Calculated properties

At the r2SCAN+rVV10 level, rhombohedral Pb4Sb2Te7 (space group R-3m, No. 166) shows a net spin moment of 0.00 Bohr magnetons per atom.
At the r2SCAN+rVV10 level, Sr2PtBi (space group Fm-3m) shows a net spin moment of 0.00 Bohr magnetons per atom.
According to r2SCAN meta-GGA, rhombohedral Hf8PdGe4Te8 (space group R3m, No. 160) has a net spin moment of 0.00 Bohr magnetons per atom.
At the r2SCAN+U level, monoclinic CoTlF5 (space group C2/c, No. 15) shows a net spin moment of 0.00 Bohr magnetons per atom.
At the HSEsol level, monoclinic SnMnS3 (space group P21/m, No. 11) (spins ferromagnetic) shows a net spin moment of 0.95 Bohr magnetons per atom.
According to r2SCAN+U, trigonal CrBiTeO6 (space group P-31c, No. 163) has a net spin moment of 0.00 Bohr magnetons per atom.
According to r2SCAN meta-GGA, AcVOSe2 (space group C2/m) has a net spin moment of 0.40 Bohr magnetons per atom.
At the r2SCAN meta-GGA level, tetragonal IrCo2Ta (space group I-4m2, No. 119) shows a net spin moment of 0.66 Bohr magnetons per atom.
At the r2SCAN meta-GGA level, tetragonal Tl3PdSr4 (space group P4/mmm, No. 123) shows a net spin moment of 0.00 Bohr magnetons per atom.
According to r2SCAN meta-GGA, monoclinic Pt2Rh3Co (space group C2/m, No. 12) has a net spin moment of 0.00 Bohr magnetons per atom.
According to r2SCAN meta-GGA, Gd2SiO4Te (space group Pbcm) has a net spin moment of 0.00 Bohr magnetons per atom.
According to r2SCAN meta-GGA, orthorhombic FeSc6P2 (space group Pmc21, No. 26) has a net spin moment of 0.27 Bohr magnetons per atom.
According to AM05, trigonal Ni5Rh4Ru (space group P3m1, No. 156) has a net spin moment of 0.38 Bohr magnetons per atom.
According to HSE06 hybrid DFT, orthorhombic InBiO3 (space group Pnma, No. 62) has a net spin moment of 0.00 Bohr magnetons per atom.
At the r2SCAN meta-GGA level, C14 Ni3Ti2Si shows a net spin moment of 0.27 Bohr magnetons per atom.
According to r2SCAN+rVV10, tetragonal RhRb4AsCl12 (space group P4/mmm, No. 123) has a net spin moment of 0.01 Bohr magnetons per atom.